When intermetallic LuLi4Ag [P6/mmm, hexagonal] is calculated with PET-OMAD-S (machine-learned potential), the bulk modulus is 29 GPa.
When C20H18I2N2O6Pd [P-1, triclinic] is calculated with r²SCAN+rVV10 shifted to the HSE06 gap, the onset of direct absorption at 1 per μm is 3.24 eV, the calculated onset above band gap is 0.31 eV, the onset of direct absorption at 10 per μm is 3.98 eV, the direct absorption at 589 nm is 0.00 per μm and the efficiency of an ideal solar cell 0.5 μm thick by direct absorption is 1.7 %.
When SnAl2GeP4 [Fmm2, orthorhombic] is calculated with r2SCAN meta-GGA, the volume is 21 Å³/atom.
We ran r2SCAN meta-GGA on intermetallic Pd2Pt4Au [C2/m, monoclinic] and found that its mean Bader charge (Pd) is 0.13 e, its mean Bader charge (Pt) is -0.05 e and its mean Bader charge (Au) is -0.05 e.
We ran r²SCAN+rVV10 on the thallium manganese tin selenide Tl2MnSnSe4 [I-42m, tetragonal] and found that its field gradient Vzz (Sn) is -2.69 ×10²¹ V/m², its field gradient's asymmetry (Sn) is 0.01, its field gradient Vzz (Se) is 27.5 ×10²¹ V/m² and its field gradient's asymmetry (Se) is 0.08.
When the titanium niobium arsenide TiNbAs2 [P-3m1, trigonal] is calculated with r2SCAN meta-GGA, the field gradient Vzz (Ti) is -3.21 ×10²¹ V/m², the field gradient's asymmetry (Ti) is 0.00, the quadrupole coupling size (Ti) is 19.2 MHz, the highest NQR line (Ti) is 4.10 MHz, the field gradient Vzz (Nb) is -7.67 ×10²¹ V/m² and the field gradient's asymmetry (Nb) is 0.00.
We ran r²SCAN+U on the gallium vanadium oxide Ga2V3O8 [C2/c, monoclinic] and found that its elastic constant (C44) is 70.6 GPa, its elastic constant (C55) is 89.1 GPa, its elastic constant (C66) is 55.1 GPa, its elastic constant (C15) is -0.8 GPa, its elastic constant (C25) is -3.2 GPa and its elastic constant (C35) is -0.5 GPa.
When ordered PbSe0.75Te0.25 [R-3m, rhombohedral] is calculated with GGA-PBEsol, the lowest optical phonon at the zone centre (negative if imaginary) is 37.62 cm⁻¹.
When BaCaZn2Sn2 [P-3m1] is calculated with HSE06 hybrid DFT (remark: without LO-TO splitting), the top optical phonon is 185 cm-1.
We ran r²SCAN+rVV10 on AlB2-type YSi2(11-20) on top of NbAs2(20-1) and found that its work of separation is 1.46 J/m², its shortest distance across is 2.35 Å and its contact potential is -1.27 eV.
When a sheet of Ca2HgI4 [R-3m] (1 layer) is calculated with DFT-LDA, the hole mass (harmonic mean over directions) is 3.475 m_e.
When KGaSSe [C2/m, monoclinic] is calculated with HSE06 hybrid DFT, the calculated smallest direct gap is 2.276 eV.
We ran r²SCAN+rVV10 on the potassium neodymium telluride KNd3Te8 [P21/c, monoclinic] (remark: 4f levels left out) and found that its energy above hull is 0.0 meV/atom, its density is 6.23 g/cm³ and its formation energy with spin-orbit coupling is -1.333 eV/atom.
When amorphous Ge31Si16Ga5Te48 is calculated with a learned potential, the density is 4.859 g/cm³, the number density is 31.893 atoms/nm³ and the mean coordination is 3.129.
We ran RPA+ on r²SCAN's orbitals on F interstitial migration in rutile titanium(IV) oxide (q=-1) (remark: In r2SCAN a form with the displaced host atom further from the guest, or the host further rearranged, lies up to 0.2 eV below the lowest compact form; this method missed its lab check) and found that its migration barrier (along [0 0 1]) is 0.26 eV.
We ran r2SCAN meta-GGA on intermetallic Zr6RhGa [R-3, rhombohedral] and found that its field gradient Vzz (Zr) is 11.5 ×10²¹ V/m², its field gradient's asymmetry (Zr) is 0.56, its quadrupole coupling size (Zr) is 49.1 MHz, its highest NQR line (Zr) is 14.0 MHz, its field gradient Vzz (Rh) is 3.90 ×10²¹ V/m² and its field gradient's asymmetry (Rh) is 0.00.